Calculated properties

## BaCa2LiSr [P4/mmm], cell parameters taken from BaSrCa2Cu
r²SCAN results
bulk resistivity × MFP, c direction: 20.91 10⁻¹⁶ Ω m²